First-principles data

At the r2SCAN level, BaPdZnGa (R3m, No. 160) shows a volume of 25 Å³ per atom.
According to HSE06+D3(BJ), W₃VS₄Se₄ (P3m1, No. 156) has an average DOS within approximately ±0.4 eV of the Fermi level of 0.042 states/eV per atom, a spin polarization near the Fermi level of 20.16 % and a maximum local spin moment of 1.131 μB.
At the r2SCAN level, lanthanum niobate (I4₁/amd, No. 141) shows a lowest zone-centre optic mode frequency (negative when imaginary) of 79.20 cm-1.
At the optB86b-vdW level, MgLa2 (P4/mmm) shows an average DOS within approximately ±0.4 eV of the Fermi level of 1.298 states/eV per atom.
In the lab, Pb2OF2 (P42/nmc) shows a density of 8.16 g/cm³ (single crystal, measured density). According to r2SCAN, Pb₂OF₂ (P4₂/nmc, No. 137) has a mass density of 8.08 g cm⁻³, a ΔE vs. competing phases of -12 meV atom⁻¹ and a cohesive energy per atom of 4.09 eV per atom.
According to r2SCAN+rVV10, the (010) surface of Ca5MnP4 (Cm) (8.1 Å film) (remark: not the ground state) has a conduction band minimum below the vacuum level of 3.1 eV.
According to vdW-DF2, LiLa₂AuO₂TeS (Pmm2, No. 25) ((1+1) SL) has an electron band mass of 0.28 m_0.
According to r2SCAN+rVV10, AgSbBr₄ (C2/c, No. 15) has a Vzz(Ag) of 4.15 ×10²¹ V/m², an EFG asymmetry parameter η at the Ag site of 0.28, a Vzz(Sb) of -8.16 ×10²¹ V/m², an EFG asymmetry parameter η at the Sb site of 0.82, an abs(CQ) for Sb of 107 MHz and a highest Sb NQR frequency of 29.2 MHz.
At the r2SCAN+rVV10 level, C40H16Br2N8O2 (C2) shows a hull distance of 369 meV atom⁻¹, a cohesive energy per atom of 5.65 eV per atom and a mass density of 1.64 g cm⁻³.
According to r2SCAN+U+rVV10, Cs₂AgCrI₆ (Fm-3m, No. 225) has a T_MFA of 56 K, a Weiss temperature of -167 K and a bandwidth of the spin-wave dispersion of 19 meV.
According to r2SCAN+rVV10, Ba₂OTe(001) [P4/nmm] on AlInP₂(001) [P-4m2] [zincblende (100)] has a work of separation per unit area of 0.55 J/m^2, a minimum interfacial distance of 2.87 angstrom and an interfacial dipole energy of -1.30 eV.
At the r2SCAN+rVV10 level, botallackite (copper oxychloride) (300 K) shows a 3rd-order/2nd-order force ratio in percent for thermal displacements with classical statistics of 20.
At the r2SCAN + SOC level, Tl₂Zr(BO₃)₂ (R-3m, No. 166) shows a valence-band spin splitting of 0.00 meV, a valence-band spin-splitting strength αv of 0.00 eV Å, a conduction band spin-splitting energy of 0.00 meV and a conduction-band spin-splitting constant α of 0.00 eV Å.
At the r2SCAN level, Nb₄CN₂ (I4/mmm, No. 139) shows a mass density of 8.02 g cm⁻³, a ΔE vs. competing phases of 78 meV atom⁻¹, a cohesive energy per atom of 7.08 eV per atom and a D(EF) of 0.43 per eV per atom.
At the r2SCAN with HSE06 band edges level, ZrNi₂Ga/c-BN(001) (remark: this method failed its lab check) shows an n-type Schottky barrier height of 2.86 eV and a p-type Schottky barrier height of 2.92 eV.
According to r2SCAN, ScZn11 (I41/amd) has a plasma frequency of 3.86 eV, a Fermi-surface rms average of vF of 6.10 ×10⁵ m/s, an interconnect figure of merit ρλ of 21.7 ×10⁻¹⁶ Ω m², a smallest intraband plasma frequency of 3.55 eV, a largest intraband plasma frequency of 4.42 eV and a resistivity × MFP along the best axis of 17.2 ×10⁻¹⁶ Ω m².